Computed values

At the MACE-MPA-0 (machine-learned potential) level, Pd3Ga (P63/mmc) shows a volume of the conventional unit cell of 121.4 Å³, a number of formula units Z of 2 and a volume per atom of 15.17 Å³.